With r²SCAN with HSE06 band edges, we obtain for a Ti-for-Al substitution in grossular (Al2Ca3Si3O12) a no. of unpaired electrons for defect charge +1 of 0.00, a no. of unpaired electrons for defect charge 0 of 1 and a no. of unpaired electrons for defect charge -1 of 2.

With r²SCAN+rVV10 shifted to the HSE06 gap, we obtain for C4H10O3S in P2_1/c a real part of the refractive index for E ∥ b at 589 nm of 1.60, a refractive index at 589 nm in a direction 17° from the a axis of 1.66 and a RI at 589 nm (51° from the c axis) of 1.66.

With r2SCAN, we obtain for IrMnHf2 in P4/mmm a density of states at the Fermi level of 0.23 per eV per atom.

Calculations on C14H13BClF2N3O in P-1 with r²SCAN+rVV10 yield an effective hole mass along a direction tilted 5° from the c axis of 1.4 m₀, a hole effective mass at 3° from the a* axis of 4.9 m₀ and an effective mass of holes at 6° to the ac-plane normal of 13 m₀.

Calculations on Co4SrSi6 in I-42m with r2SCAN yield a ρλ product along the least favorable axis of 57.3 ×10⁻¹⁶ Ω m².

Calculations on ScMnGa2 in Cmcm with r2SCAN yield a bare conduction-electron plasma energy Ep of 3.90 eV, a lowest principal unscreened plasma frequency of 3.49 eV, a lowest plasmon energy of 14.51 eV, a Q_LSP (−ε′/ε″) at 633 nm of 0.07, a solar absorptance αs (opaque) of 45 % and a VLT (10 nm film) of 24 %.

With r²SCAN+rVV10, we obtain for SnP2O6F2 in P-3 an electron band mass of 0.75 m₀.

With r²SCAN+rVV10, we obtain for scandium(III) selenide in P2_1/m (absolute temperature 600 K) a percentage ratio of third-order to harmonic forces under classical thermal sampling of 26, a percent 4-phonon contribution to τ⁻¹ of heat-carrying phonons of 10 and a Wigner coherence term as a percentage of total κL of 9.

Calculations on VSc2MnO6 in P1 with r²SCAN+U yield a B/G of 2.33, a speed of sound (longitudinal) of 7.88 km/s, a transverse wave speed cT of 4.12 km/s, a vm of 4.61 km/s, a T_Debye of 614 K and a glass limit of κ_lat of 1.8 W m-1 K-1.

Calculations on LaTlFr2I6 in Fm-3m with r²SCAN+rVV10 yield an electron band mass of 49.00 m₀.

With r2SCAN, we obtain for Al2MoO10Te2 in Pnma a magnitude of CQ(Mo) of 4.61 MHz and a highest-frequency Mo NQR line of 1.33 MHz.

Calculations on the (110) surface of chalcopyrite cadmium germanium phosphide in I-42d with r2SCAN yield a surface ionization energy of 5.6 eV.

With r2SCAN, we obtain for magnesium metagermanate in Cc a mass density of 3.46 g/cm3, an E_hull (compound itself excluded from the hull) of 88 meV per atom and a cohesive energy Ec of 5.09 eV/atom. As measured, MgGeO3 (ilmenite, R-3) has a density of 4.97 g/cm³.

With r²SCAN+rVV10, we obtain for Mg2Al2Se5 in P-3m1 a lattice thermal conductivity along the most conductive direction at 300 K (dispersion-corrected r2SCAN) of 8.4 W m-1 K-1.

With r2SCAN, we obtain for Zn3Ir2Y in P6/mmm an Ir–Zn nearest-neighbor distance of 2.53 Å and an Y–Ir nearest-neighbor distance of 2.98 Å.

With GW (G0W0@r²SCAN), we obtain for MgBiO3 in R3 a calculated minimum direct energy gap of 2.97 eV, a quasiparticle weight at the valence band maximum of 0.75, a QP weight at the CBM of 0.77, a calculated Eg (with SOC) of 2.36 eV and a calculated lowest direct energy gap with spin–orbit effects of 2.97 eV.